DFT results

AlB2-type HoB$_2$ by PBEsol, harmonic -> vibrational entropy at 298 K (PBEsol) 52.5 J/(mol K), PBEsol-calculated frequency of the lowest-lying cell-doubling phonon (negative for an unstable mode) 115 cm-1, ω$_{max}$(Γ) (PBEsol, no NAC) 648 cm-1, average phonon frequency (PBEsol) 398 cm-1, PBEsol zero-point energy 74.1 meV/atom, edge ratio ν$_{high}$/ν$_{low}$ of the lowest-frequency vibrational band gap calculated with PBEsol (1 if no gap opens) 1.84